Simulation summary

r²SCAN run on tetragonal VZrP (#129) (remark: metallic, and in good metals electrons carry most of the heat) finished: B/G = 2.39, P-wave velocity VP = 6.76 km/s, vt = 3.50 km/s, mean sound velocity vm = 3.92 km/s, Debye temperature = 469 K, glass limit of κ_lat = 1.2 W/m-K
r2SCAN+rVV10 run on orthorhombic GeSCl2 (#52) finished: B/G = 1.35, P-wave velocity VP = 2.34 km/s, vt = 1.43 km/s, mean sound velocity vm = 1.58 km/s, Debye temperature = 157 K, glass limit of κ_lat = 0.32 W/m-K
r²SCAN run on CaY5Rh6 (Immm) (remark: metallic, and in good metals electrons carry most of the heat) finished: B/G = 2.78, P-wave velocity VP = 4.59 km/s, vt = 2.26 km/s, mean sound velocity vm = 2.54 km/s, Debye temperature = 279 K, glass limit of κ_lat = 0.69 W/m-K
r²SCAN run on Mg2Zn3 (Cmce) (remark: metallic, and in good metals electrons carry most of the heat) finished: B/G = 1.63, P-wave velocity VP = 4.99 km/s, vt = 2.90 km/s, mean sound velocity vm = 3.22 km/s, Debye temperature = 369 K, glass limit of κ_lat = 0.89 W/m-K